First-principles data

IrPd12Au3Sb16 [P-3m1, No. 164] by r2SCAN -> cell volume V 676.2 Å³, number of formula units Z 1
TlF (thallium monofluoride) [P4/nmm, No. 129] by r²SCAN+rVV10 -> cell volume V 81.35 Å³, number of atoms in the cell 4
RbCuMn3S4 [Ima2, No. 46] by PBE -> cell volume V 885.6 Å³, number of atoms in the cell 36, volume per atom 24.60 Å³
CdI2-type cobaltous bromide by r²SCAN+rVV10 -> cell volume V 72.93 Å³, number of formula units Z 1, volume per atom 24.31 Å³
In2AlBi3 [Cm, No. 8] by r2SCAN -> cell volume V (12 atoms) 345.9 Å³, volume per atom 28.82 Å³
InAlN2 [P3m1, No. 156] by MACE-MPA-0 (machine-learned potential) -> cell volume V 52.61 Å³, number of atoms in the cell 4
ZrTiO4 (zirconium titanate) [I41/a, No. 88] by LDA -> cell volume V (24 atoms) 248.4 Å³, volume per atom 10.35 Å³
YSnN2 [R-3m, No. 166] by optB88-vdW -> cell volume V (hexagonal axes, Z = 3) 183.1 Å³
6H-Ba3InRu2O9 by r2SCAN -> cell volume V 423.6 Å³, number of atoms in the cell 30, volume per atom 14.12 Å³
NH4B3O5 [C2/c, No. 15] by r2SCAN -> cell volume V 775.8 Å³, number of atoms in the cell 104
B1 calcium monoselenide by r²SCAN+rVV10 -> cell volume V 206.2 Å³, number of formula units Z 4
Ca2LaNbO6 [C2/m, No. 12] by AM05 -> cell volume V 283.5 Å³, number of formula units Z 2, volume per atom 14.17 Å³